formula, symmetry, case, functional, remark, result
CsIn(OH)4, #5, -, DFT-HSE06, -, calculated direct gap E_g^dir 5.35 eV
InAl2P3, #44, -, DFT-PBEsol, without LO-TO splitting, ω_max(Γ) 438 cm^-1
IrRhNiAl3, #99, -, DFT-PBEsol, -, mass per unit volume 9.426 g/cc; average nearest-neighbor distance ⟨d_NN⟩ 2.535 Å; unit cell dimension a 2.956 Å; c-axis lattice parameter 8.764 Å; average Rh-site bond length (14 nearest neighbors) 2.734 Å
B2 CoAl, #221, "biaxial ε_∥ = +0.8%, (001) plane", DFT-r2SCAN, -, "ab-plane ρ × λ 18.39 10⁻¹⁶ Ω m²; bulk resistivity × MFP, c direction 21.24 10⁻¹⁶ Ω m²; energy relative to the unstrained structure 1.749 meV atom⁻¹; ⟨σ_∥⟩ (tension positive) 3.006 GPa"